compound, space group, theory, result
BaGaGeH, P3m1, r2SCAN, "P_s 37.6 μC/cm²; barrier height for polarisation switching, upper bound 88.2 meV/atom; potential-well depth of the polar phase (upper limit) 88.2 meV/atom; intrinsic coercive field E_c (upper bound) 26.9 MV/cm; E_nonpolar − E_polar 88.2 meV/atom"
Ce1 F7 Zr1, "P2_1, No. 4", r2SCAN+U, "P_s 0.6 μC/cm²; barrier height for polarisation switching, upper bound 2.3 meV/atom"